Simulation summary

HSE06 predicts that HgBeSe2 (mercury beryllium selenide) (No. 122) has a calculated least direct gap of 1.90 eV.

HSE06 gives Sc2In2AlN5 (scandium indium aluminum nitride) (No. 166) a calculated smallest direct gap of 3.019 eV.

r2SCAN gives Cu2BaP2S6 (No. 2) an electrons per atom (filled shells, Ba 5p) of 6.0, a band centre from the valence band top (filled shells, Ba 5p) of -13.27 eV, an electrons per atom (filled shells, Cu 3d) of 9.8, a band centre from the valence band top (filled shells, Cu 3d) of -1.50 eV, an electrons per atom (filled shells, P 3p) of 2.9 and an electrons per atom (filled shells, S 3p) of 4.8.

HSE06 gives a sulfur vacancy (V_S) in BaS2 (barium sulfide) (No. 15) a transition level above valence band (0/-4) of 2.05 eV and a transition level below conduction band (0/-4) of 0.65 eV.

r²SCAN+rVV10 predicts that amorphous Sb0.6S0.4 (remark: a learned potential made the glass) has a density of 4.92 g/cm³.

PET-OMat-S (machine-learned potential) gives VCoSi (vanadium cobalt silicide) (No. 216) (ε_biax = +1.6% in the (001) plane) (remark: without LO-TO splitting) a highest zone-center phonon frequency of 361 cm⁻¹.

r2SCAN gives the Ti-Pd-Zn compound Ti4Pd4Zn (No. 139) a wavelength (dip in reflectance) of 670 nm and a reflectance (dip in reflectance) of 51 %.

r2SCAN gives a neutral aluminum vacancy (V_Al) (site 1 of 2) in AlB2N3 (No. 6) (48-atom cell, μ_i = μ_i(pure element)) (remark: doubtful) a formation energy of 7.17 eV.

r2SCAN predicts that Ni2SbTe (Pbcm) has a resistivity times mean free path along worst axis of 16.0 ×10⁻¹⁶ Ω m².

r2SCAN predicts that Y6PdAs2Se3 (C2/m) has a band centre from the Fermi level (filled shells, As 4p) of -3.16 eV, an electrons per atom (filled shells, Se 4p) of 4.7 and a band centre from the Fermi level (filled shells, Se 4p) of -4.72 eV.

r²SCAN with HSE06's shift predicts that amorphous Si0.51B0.27Ba0.22O1.645 (remark: a learned potential made the glass) has a calculated Tauc gap of 6.721 eV and a refractive index at 633 nm of 1.566.

r²SCAN+rVV10 gives Ba3SbBO3 (No. 194) a bulk modulus of 50 GPa.

r2SCAN predicts that HfSTe (No. 216) has a shear modulus (Hill average) of 22.66 GPa, a Young's modulus (Hill average) of 57.19 GPa, an elastic constant C11 of 64.44 GPa, an elastic constant C12 of 27.89 GPa, an elastic constant C44 of 26.16 GPa and a Poisson's ratio (Hill average) of 0.262.

HSE06 gives BaMnVF7 (barium manganese vanadium fluoride) (No. 15) a calculated least direct gap of 3.38 eV.

r2SCAN predicts that Mn2Pd3Ge (C2/m) has a formation energy of -0.45 eV per atom.

HSE06 predicts that the Mn-Pt-Ni compound Mn4Pt4Ni (No. 139) (remark: not the ground state) has a net magnetic moment of 2.02 μB per atom.

HSE06 gives a (010)-oriented surface of delta-Y2Si2O7 (No. 62) (top layer Y, then 2 O, from the bulk band edges) a surface electron affinity of -1.75 eV.

r²SCAN+rVV10, harmonic gives ZnHgGe2As4 (No. 82) (element: Hg) a root-mean-square displacement of Hg along one axis at 298 K by r2SCAN of 0.135 Å.

r²SCAN shifted to the HSE06 gap predicts that RhSi3P3 (No. 1) has a refractive index at long wavelengths of 4.01, an electronic permittivity of 16.1, a refractive index at 589 nm of 5.38, a birefringence at long wavelengths of 0.437, a birefringence at 589 nm of 1.326 and an onset of direct absorption at 1 per μm of 1.60 eV.

r²SCAN+rVV10 predicts that Ta3Te4 (P63/m) has a volume of 25.7 Å³ per atom.

r2SCAN predicts that GaSnF5 (gallium tin fluoride) (No. 71) (remark: has imaginary modes) has a most imaginary phonon frequency of -127 cm-1, a highest phonon frequency of 623 cm-1 and a highest longitudinal phonon frequency at gamma of 623 cm-1.

r2SCAN gives TiFeGe2 (titanium iron germanide) (No. 129) a mean Bader basin volume (Ti) of 10.5 Å³, a mean Bader basin volume (Fe) of 12.5 Å³ and a mean Bader basin volume (Ge) of 18.4 Å³.

r²SCAN+U gives a substitutionally disordered alloy of LuV0.375Ni0.625O3 (No. 62) a volume of 10.7 Å³ per atom.

r2SCAN predicts that BaCu2O2 (barium copper oxide) (No. 141) (sheared by +2.25% between the [001] and [100] axes) has a lowest optical phonon at the zone centre (negative if imaginary) of 49.94 cm⁻¹, a mean electronic relative permittivity of 5.546 and a long-wavelength refractive index (mean over directions) of 2.355.

r²SCAN+U predicts that Ti7MnSr5Ba3O24 (No. 8) has a log moment slope with log volume of 0.33 and a hydrostatic bulk modulus of 148 GPa.

r2SCAN predicts that La4Cu2N (lanthanum copper nitride) (No. 139) has a states at the Fermi level of 0.91 per eV per atom.

r2SCAN gives a neutral sulfur vacancy (V_S) in Hg4MgSTe4 (No. 44) (50-atom cell, μ_i = μ_i(pure element)) a formation energy of 1.68 eV.

r2SCAN predicts that TaO5P (No. 62) has an energy above hull of 0.0 meV/atom, a cohesive energy of 6.46 eV/atom, a density of 4.75 g/cm³ and a formation energy with spin-orbit coupling of -2.809 eV/atom.

PBEsol predicts that Sc3InAl2N6 (P-3m1) has an elastic Debye temperature of 769.4 K.

r²SCAN+rVV10 predicts that K3TiBr7 (potassium titanium bromide) (No. 8) has an electron density of states mass of 6.4 m_e, an effective density of conduction states at 300 K of 4.1e+20 per cm³, a distance to the next conduction band of 0.00 eV, a hole mass of 1.6 m_e, a hole density of states mass of 7.5 m_e and an effective density of valence states at 300 K of 5.2e+20 per cm³.

r²SCAN+rVV10 predicts that ZrSeS2 (No. 11) (300 K) has a frequency below which heat is carried in 100 nm grains (50%) of 82 cm-1 and a frequency below which heat is carried in 100 nm grains (90%) of 178 cm-1.

HSE06 gives Al on Ga's site next to Si on Ga's site in wurtzite GaN (P63mc) a binding energy (positive if they attract) (Fermi level at the valence band's top) of -0.02 eV, a binding energy (positive if they attract) (Fermi level at mid-gap) of -0.02 eV, a binding energy (positive if they attract) (Fermi level at the conduction band's bottom) of -0.02 eV and a binding energy (positive if they attract) (between neutral defects) of -0.02 eV.